DFT results

When Al$_{3}$Ru$_{4}$B$_{2}$ in P4/mmm, tetragonal is calculated with r²SCAN, the shear modulus is 124 GPa, the Young's modulus is 317 GPa, the Poisson ratio is 0.28, the density is 7.99 g/cm³, the hydrostatic bulk modulus is 241 GPa and the universal anisotropy index is 0.28.